{"formula": "Y3MgCo2", "sg": "P4/mmm", "xc": "r²SCAN", "saturation magnetisation μ_0M_s [T]": 0.11, "degree of spin polarisation at the Fermi energy [%]": 39}
{"formula": "orthorhombic AlIn3NSb3", "sg": "No. 38", "xc": "r²SCAN", "remark": "without LO-TO splitting", "ω_max(Γ) [1/cm]": 447}
{"formula": "Al2Ge2O7", "sg": "C2/c", "case": "Sb on Ge's site", "xc": "HSE", "remark": "further charges may be stable", "transition level ε(1+/1−) measured from the VBM [eV]": 3.75, "transition level ε(1+/1−) measured down from the CBM [eV]": 1.88}
{"formula": "monoclinic Ni4Fe2SeS3", "sg": "No. 8", "xc": "r²SCAN", "average distance from the Ni site to its 10 nearest neighbors [Å]": 2.554}
{"formula": "B2 AlRh(100)", "sg": "No. 221", "case": "terminated by half a layer of Al, with Rh beneath", "xc": "r²SCAN", "surface relaxation Δz of the outer Al atoms (relative to the slab center, outward positive) [Å]": -0.20}
{"formula": "hexagonal SnCdCa(10-10)", "sg": "No. 189", "case": "Cd-terminated, with Sn beneath and, on the other side, SnCdCa-terminated, with Cd beneath", "xc": "r²SCAN", "avg. surface energy γ_s [J/m2]": 0.88, "mean direction-averaged surface stress (tensile positive) [N/m]": 0.4}
{"formula": "triclinic C6H28N6S6Ge2", "sg": "No. 2", "xc": "GGA-PBEsol", "Debye temperature from elastic constants [K]": 304.2}
{"formula": "Ra2Cu3O5", "sg": "Cmmm", "xc": "r2SCAN+U", "maximum zone-center phonon frequency without the nonanalytic correction [1/cm]": 577, "strongest IR peak intensity normalized to the sum of all IR intensities [%]": 24, "integrated molar absorption coefficient of the strongest IR line [km/mol per formula unit]": 1461, "total IR intensity per unit volume [km/mol per Å³]": 37.99}
{"formula": "monoclinic Mn2HgPbCl8", "sg": "No. 10", "xc": "r2SCAN+U+rVV10", "energy separation to the next valence band of the same spin [eV]": 0.01}
{"formula": "cubic CaSiO3 perovskite", "sg": "Pm-3m", "case": "at 3 GPa", "xc": "DD-r2SCANH", "theoretical E_g^dir [eV]": 8.645}
{"formula": "monoclinic Be3CdHg2Te6", "sg": "No. 5", "xc": "r2SCAN+rVV10", "density [g/cm3]": 6.52, "cohesion energy [eV/atom]": 2.81}
{"formula": "monoclinic EuFe4Cm3O12", "sg": "No. 6", "xc": "r2SCAN+U", "theoretical minimum direct energy gap [eV]": 0.29, "theoretical band-gap energy (incl. SOC) [eV]": 0.00}
{"formula": "NaFeW2O8", "sg": "P2/c", "xc": "r2SCAN+U", "energy separation to the next valence band of the same spin [eV]": 0.06}
{"formula": "hexagonal AlB2N3", "sg": "No. 186", "case": "at 4 GPa", "xc": "HSE06+BSE", "electron–hole binding energy of the lowest direct excitonic state [eV]": 0.392, "E_X (lowest bright state) [eV]": 6.259, "589 nm refractive index with excitonic contributions included": 2.178}
{"formula": "orthorhombic CoY2RaO5", "sg": "No. 71", "xc": "r2SCAN+U", "energy above the convex hull [meV per atom]": 0.0, "density [g/cm3]": 7.09, "formation energy with SOC [eV/atom]": -3.096}
{"formula": "hexagonal WVSe4", "sg": "No. 187", "xc": "r²SCAN", "remark": "the magnetic order is undecided", "magnetic moment [μB per atom]": 0.17}